DFT results

| crystal | space group | case | method | result |
|---|---|---|---|---|
| Na2Tl2B10O17 | C2/c | - | DFT-r2SCAN | Na a-axis RMS displacement at 298 K 0.138 Å; rms vibrational amplitude of Na in the b direction at 298 K 0.134 Å; 298 K rms displacement ⟨u_c²⟩^(1/2) of sodium atoms 0.126 Å; Tl a-axis RMS displacement at 298 K 0.162 Å; rms vibrational amplitude of Tl in the b direction at 298 K 0.177 Å; 298 K rms displacement ⟨u_c²⟩^(1/2) of thallium atoms 0.206 Å |
| orthorhombic Al1 Bi1 Nb6 | #51 | - | DFT-r2SCAN | total magnetic moment per atom 0.00 μB per atom |
| orthorhombic Al1 B14 Li1 | #74 | - | DFT-r2SCAN | per-atom electron population of the occupied Al(3p) states 1.3; DOS-weighted average of E − E_VBM over occupied Al 3p states -8.14 eV; per-atom electron population of the occupied B(2p) states 2.5; DOS-weighted average of E − E_VBM over occupied B 2p states -4.79 eV |
| tetragonal Al1 Cu3 Pt4 | #139 | - | DFT-r2SCAN | CIELAB lightness L* 80; a* 1; CIELAB b* (+ yellow, − blue) 2; colour coordinate C* (CIELAB) 2 |
| triclinic C15H12CdN4O4 | #2 | - | r²SCAN+SOC | spin splitting ΔEVB 0.00 meV; coefficient α of the SOC-induced valence-band spin splitting 0.00 eV Å; conduction-band spin splitting 0.00 meV; spin-splitting coefficient αCB 0.00 eV Å |
| trigonal Co3 Fe2 | #156 | -1% uniaxial deformation along [0001] | DFT-PBEsol | average lateral strain 0.238 % |
| monoclinic Ni4 Pd4 W3 (3 1 -2) | #12 | without spin polarization | DFT-r2SCAN | work function 4.96 eV |
| Au3PS4 | P-43m | - | DFT-HSE06 | mean atomic volume 21.3 Å³/atom |